| crystal | space group | method | result |
|---|---|---|---|
| PbAl2O4 | Ama2 | HSE | conventional cell volume 401.5 Å³; number of formula units Z 4 |
| C2N2 | Pbca | PET-OMat-S+D3(BJ) (machine-learned potential) | cell volume (Z = 4) 286.1 Å³; volume per atom 17.88 Å³ |
| In$_2$ZnSiN$_4$ | I$\bar{4}$2m | SG4 | unit cell volume 202.4 Å³; number of formula units Z 2 |
| cesium sodium telluride (CsNaTe) | P4/nmm | r2SCAN+rVV10 | volume of the unit cell (Z = 2) 237.1 Å³; volume per atom 39.51 Å³ |
| Ga$_2$Ag$_2$TeSe$_3$ | Fmm2 | GGA-PBE | unit cell volume 868.5 Å³; number of formula units Z 4 |
| potassium bismuth selenide (KBiSe$_2$) | R$\bar{3}$m | revTPSS | conventional cell volume (hexagonal axes) 366.1 Å³; number of formula units Z 3 |
| lead hafnium sulfide (PbHfS$_3$) | Pm$\bar{3}$m | r²SCAN | volume of the conventional unit cell (5 atoms) 120.5 Å³ |
| RuO2 | P42/mnm | GGA-PBEsol | conventional cell volume 61.71 Å³; number of atoms in the cell 6; volume per atom 10.29 Å³ |